Simulation summary

At the SevenNet-l3i5 (machine-learned potential) level, ordered ZnS$_{0.75}$Se$_{0.25}$ (P3m1, No. 156) shows a conventional cell volume (8 atoms) of 169.0 Å³.